DFT results

- Sc6SnP2Se3 [C2/m, #12]: r²SCAN field gradient Vzz (Sn) 6.70 ×10²¹ V/m², field gradient's asymmetry (Sn) 0.41, field gradient Vzz (P) -0.30 ×10²¹ V/m², field gradient's asymmetry (P) 0.89